formula	symmetry	theory	result
CoIrSi4	R-3m	HSEsol+SOC	unit cell volume (hexagonal axes, Z = 3) 242.7 Å³
RbFeF3	Cmmm	r²SCAN+U	unit cell volume 145.2 Å³; number of formula units Z 2